non-crystalline Si₀.₆₂C₀.₃₈ (density 2.430 g/cm³)
functional: r²SCAN+rVV10
remark: a learned potential made the glass
Young's modulus: 171 GPa
mean bond length: 2.034 Å
formation energy: 0.266 eV/atom
pressure: -6.9 GPa

Al₅ZnIr₆ (Cmmm)
functional: r2SCAN
Young's modulus: 349 GPa